DFT results

At the G0W0 from r2SCAN level, Na2TiO3 [C2/c] (gap: G0W0) shows a calculated lowest direct QP bandgap (G0W0, before subtracting the exciton binding energy) of 6.57 eV.